Task: estimate the PBE result for VBaTe₃ [P6₃/mmc].
Answer: unit cell volume 314.9 Å³ and number of formula units Z 2

Q: What does PBEsol give for ZnMgO₂ [R3m]?
A: The unit cell volume (hexagonal axes) is 142.3 Å³ and the number of formula units Z is 3.

Task: estimate the PBEsol result for phosphorus(III) oxide [P3̄m1] (remark: doubtful).
Answer: unit cell volume 84.36 Å³, number of formula units Z 1 and volume per atom 16.87 Å³

Task: estimate the PBEsol result for Ti6AuGa5 [Immm].
Answer: unit cell volume 366.9 Å³ and number of atoms in the cell 24

Q: What does vdW-DF-cx give for barium diiodide [P4/nmm]?
A: The unit cell volume (6 atoms) is 251.8 Å³.

Task: estimate the vdW-DF-cx result for CdCN2 [R-3m].
Answer: unit cell volume (hexagonal axes, 12 atoms) 158.8 Å³

Task: estimate the r2SCAN+rVV10 result for Ce₃CaSe₄ [C2/m].
Answer: unit cell volume 428.3 Å³ and number of atoms in the cell 16

Task: estimate the r2SCAN result for Cd₂Mn₄Sr₂BaAs₄ [I4/mmm].
Answer: unit cell volume 639.3 Å³ and number of atoms in the cell 26

Task: estimate the rVV10 result for C₁₄H₁₂N₂Se₄ [P1̄].
Answer: unit cell volume 358.0 Å³ and number of atoms in the cell 32

Q: What does r2SCAN give for TiLi₂O₂ [R3m]?
A: The unit cell volume (hexagonal axes, 15 atoms) is 128.1 Å³.

Task: estimate the HSE06+D3 result for As₂Te₂S [C2/m].
Answer: unit cell volume 524.1 Å³ and number of atoms in the cell 20

Q: What does r2SCAN+rVV10 give for BiMgNa [P6̄2m]?
A: The unit cell volume is 244.8 Å³ and the number of atoms in the cell is 9.

Q: What does HSE12 give for GaAuTiSc [P4mm]?
A: The unit cell volume is 69.80 Å³ and the number of atoms in the cell is 4.

Q: What does r2SCAN+rVV10 give for InYLa₂O [P4/mmm]?
A: The unit cell volume (5 atoms) is 123.0 Å³.

Q: What does r2SCAN+rVV10 give for AlBa₄Se₅ [P1̄]?
A: The unit cell volume is 698.2 Å³, the number of formula units Z is 2 and the volume per atom is 34.91 Å³.

Q: What does PBEsol give for Rh₂USi₂ [Fmmm]?
A: The unit cell volume is 314.1 Å³, the number of formula units Z is 4 and the volume per atom is 15.70 Å³.